First-principles data

crystal; symmetry; system; functional; remark; barrier to splitting gaseous H2 in r2SCAN [eV]; energy of H2's fragments side by side in r2SCAN [eV]; transition-state energy for splitting H2 in r2SCAN [eV]
TaSiAs; P4/nmm, tetragonal; (001) facet; r2SCAN; on (001), next to As and Ta; 1.016; 0.30; 1.02